crystal & symmetry & functional & mass density [g cm⁻³] & formation energy ΔE$_{cp}$ relative to the most competing phases [meV atom⁻¹] & cohesive energy [eV atom⁻¹] \\
\hline
AgLiTe$_{2}$ & No. 62 & r2SCAN+rVV10 & 5.95 & 35 & 2.89 \\